compound & symmetry & functional & result & observed \\
\hline
La2Cu2O5 & P42/m & r2SCAN shifted to the HSE06 gap & refractive index extrapolated to infinite wavelength 2.18; high-frequency dielectric constant 4.76; RI at 589 nm 2.29; zero-frequency electronic birefringence Δn(0) 0.205; birefringence (λ = 589 nm) 0.288; Abbe no. 12 & - \\
K2Mg3Cl8 & C2/m & r2SCAN+rVV10 shifted to the HSE06 gap & refractive index extrapolated to infinite wavelength 1.62; high-frequency dielectric constant 2.61; RI at 589 nm 1.63; zero-frequency electronic birefringence Δn(0) 0.002; birefringence (λ = 589 nm) 0.003; Abbe no. 53 & - \\
Ca4O(PO4)2 & P21 & r2SCAN shifted to the HSE06 gap & refractive index extrapolated to infinite wavelength 1.67; high-frequency dielectric constant 2.78; RI at 589 nm 1.68; zero-frequency electronic birefringence Δn(0) 0.008; birefringence (λ = 589 nm) 0.008; Abbe no. 65 & refractive index = 1.65 (at 589 nm, least principal value) \\
Y$_{3}$Ga$_{3}$Al$_{2}$O$_{12}$ garnet & - & r2SCAN shifted to the HSE06 gap & refractive index extrapolated to infinite wavelength 1.85; high-frequency dielectric constant 3.42; RI at 589 nm 1.87; Abbe no. 54; direct absorption edge (α = 1 μm⁻¹) 5.76 eV; computed absorption edge offset above E$_{g}$ 0.01 eV & - \\
FeTa$_{2}$F$_{12}$ & #2 & r2SCAN+U+rVV10 shifted to the HSE06 gap & refractive index extrapolated to infinite wavelength 1.58; high-frequency dielectric constant 2.49; RI at 589 nm 1.60; zero-frequency electronic birefringence Δn(0) 0.022; birefringence (λ = 589 nm) 0.024; Abbe no. 48 & - \\
GaCu$_2$NdSr$_2$O$_7$ & Ima2, No. 46 & r2SCAN shifted to the HSE06 gap & refractive index extrapolated to infinite wavelength 2.12; high-frequency dielectric constant 4.51; RI at 589 nm 2.25; zero-frequency electronic birefringence Δn(0) 0.307; birefringence (λ = 589 nm) 0.439; Abbe no. 9.3 & - \\
C$_{20}$H$_{20}$N$_{2}$NiO$_{10}$ & #2 & r2SCAN+rVV10 shifted to the HSE06 gap & refractive index extrapolated to infinite wavelength 1.82; high-frequency dielectric constant 3.31; RI at 589 nm 1.88; zero-frequency electronic birefringence Δn(0) 0.444; birefringence (λ = 589 nm) 0.529; Abbe no. 17 & - \\
Ca$_{2}$Sb & #139 & r2SCAN+rVV10 shifted to the HSE06 gap & refractive index extrapolated to infinite wavelength 3.27; high-frequency dielectric constant 10.7; RI at 589 nm 3.00; zero-frequency electronic birefringence Δn(0) 0.287; birefringence (λ = 589 nm) 1.141; direct absorption edge (α = 1 μm⁻¹) 0.64 eV & - \\
Ba$_{2}$PtO$_{3}$ & #71 & r2SCAN shifted to the HSE06 gap & refractive index extrapolated to infinite wavelength 2.25; high-frequency dielectric constant 5.05; RI at 589 nm 2.40; zero-frequency electronic birefringence Δn(0) 0.116; birefringence (λ = 589 nm) 0.218; direct absorption edge (α = 1 μm⁻¹) 2.33 eV & - \\
Rb$_{2}$GaAlSe$_{4}$ & #70 & r2SCAN+rVV10 shifted to the HSE06 gap & refractive index extrapolated to infinite wavelength 2.07; high-frequency dielectric constant 4.30; RI at 589 nm 2.16; zero-frequency electronic birefringence Δn(0) 0.098; birefringence (λ = 589 nm) 0.107; Abbe no. 18 & - \\
AuIrF$_{6}$ & #2 & r2SCAN shifted to the HSE06 gap & refractive index extrapolated to infinite wavelength 2.38; high-frequency dielectric constant 5.67; RI at 589 nm 2.51; zero-frequency electronic birefringence Δn(0) 0.802; birefringence (λ = 589 nm) 2.982; direct absorption edge (α = 1 μm⁻¹) 1.64 eV & - \\
C$_{12}$H$_{2}$AgBr$_{2}$N$_{4}$ & #2 & r2SCAN+rVV10 shifted to the HSE06 gap & refractive index extrapolated to infinite wavelength 2.93; high-frequency dielectric constant 8.56; RI at 589 nm 1.73; zero-frequency electronic birefringence Δn(0) 1.201; birefringence (λ = 589 nm) 1.694; direct absorption edge (α = 1 μm⁻¹) 0.66 eV & - \\
Bi$_{2}$Pd$_{3}$O$_{8}$ & #12 & r2SCAN shifted to the HSE06 gap & refractive index extrapolated to infinite wavelength 2.93; high-frequency dielectric constant 8.57; RI at 589 nm 3.51; zero-frequency electronic birefringence Δn(0) 0.233; birefringence (λ = 589 nm) 0.855; direct absorption edge (α = 1 μm⁻¹) 1.56 eV & - \\
BaZn2(BO3)2 & P-1 & r2SCAN shifted to the HSE06 gap & refractive index extrapolated to infinite wavelength 1.68; high-frequency dielectric constant 2.81; RI at 589 nm 1.70; zero-frequency electronic birefringence Δn(0) 0.076; birefringence (λ = 589 nm) 0.080; Abbe no. 56 & - \\
KLiCdS$_{2}$ & #156 & r2SCAN shifted to the HSE06 gap & refractive index extrapolated to infinite wavelength 2.05; high-frequency dielectric constant 4.21; RI at 589 nm 2.15; zero-frequency electronic birefringence Δn(0) 0.024; birefringence (λ = 589 nm) 0.016; direct absorption edge (α = 1 μm⁻¹) 2.75 eV & - \\
PuH2Br6 & C2/c & r2SCAN+rVV10 shifted to the HSE06 gap & refractive index extrapolated to infinite wavelength 2.01; high-frequency dielectric constant 4.05; RI at 589 nm 2.24; zero-frequency electronic birefringence Δn(0) 0.149; birefringence (λ = 589 nm) 0.267; direct absorption edge (α = 1 μm⁻¹) 1.69 eV & - \\